DFT results

When orthorhombic In2IrSr (Cmcm, No. 63) is calculated with r2SCAN, the mean phonon frequency (Sr) is 108 cm-1, the mean phonon frequency (Ir) is 94 cm-1 and the mean phonon frequency (In) is 112 cm-1.
We ran r2SCAN on tetragonal vanadium digermanide (I4/mcm, No. 140) and found that its permittivity at 633 nm (ε1) is 7.9 and its permittivity at 633 nm (ε2) is 29.
When SrFe(PO4)2 (P-1) is calculated with r2SCAN+U, the shear modulus is 27.2 GPa, the Young's modulus is 69.2 GPa, the Poisson ratio is 0.27, the density is 3.54 g/cm³, the hydrostatic bulk modulus is 45.6 GPa and the universal anisotropy index is 1.4.
We ran HSE06 on monoclinic GdRb3F6 (C2/m, No. 12) and found that its calculated band gap is 7.84 eV.
We ran r2SCAN+rVV10 with HSE06 band edges on cubic NbN(100) on top of Sr2NI(10-14) (remark: this method failed a lab check: a barrier's change between two metals on one substrate) and found that its electron barrier is 0.614 eV and its hole barrier is 2.19 eV.
We ran r2SCAN on tetragonal Ru2Mg5La (P42/ncm, No. 138) and found that its plasma frequency is 2.08 eV, its rms Fermi velocity is 2.91 ×10⁵ m/s, its resistivity times mean free path is 34.9 ×10⁻¹⁶ Ω m², its lowest plasma frequency is 1.97 eV, its highest plasma frequency is 2.14 eV and its resistivity times mean free path along best axis is 34.0 ×10⁻¹⁶ Ω m².
When triclinic C12H12BrIO2 (P-1, No. 2) is calculated with HSE06, the calculated band gap is 4.42 eV.
We ran a dielectric-dependent hybrid+SOC on a β-AlGaO3/β-Ga2O3 heterostructure, (010) orientation, at the in-plane lattice constant of β-Ga2O3 and found that its electron barrier from the first layer into the second is -1.058 eV, its calculated first layer's gap is 6.116 eV and its calculated second layer's gap is 5.041 eV.